Calculated properties

According to dielectric-dependent PBE0, a-MgO₀.₇₃N₀.₁₈ in contact with InAlAs₂ (remark: a learned potential made the glass; this method failed its lab check) has a calculated insulator gap of 3.819 eV.

At the DFT-r2SCAN level, VMoIr₆ [P6̄m2, no. 187] shows a bulk modulus of 358 GPa.